DFT results

We ran r2SCAN on BaTiO3 in Amm2 and found that its 1D RMS atomic displacement (O, 0 K) is 5.6 pm, its 1D RMS atomic displacement (O, 300 K) is 7.7 pm, its 1D RMS atomic displacement (Ti, 0 K) is 3.9 pm, its 1D RMS atomic displacement (Ti, 300 K) is 6.6 pm, its 1D RMS atomic displacement (Ba, 0 K) is 3.3 pm and its 1D RMS atomic displacement (Ba, 300 K) is 6.9 pm. We ran r2SCAN on MgCd3Te4 in I-42m and found that its 1D RMS atomic displacement (Mg, 0 K) is 6.3 pm, its 1D RMS atomic displacement (Mg, 300 K) is 14.1 pm, its 1D RMS atomic displacement (Cd, 0 K) is 4.9 pm, its 1D RMS atomic displacement (Cd, 300 K) is 15.2 pm, its 1D RMS atomic displacement (Te, 0 K) is 4.3 pm and its 1D RMS atomic displacement (Te, 300 K) is 13.0 pm.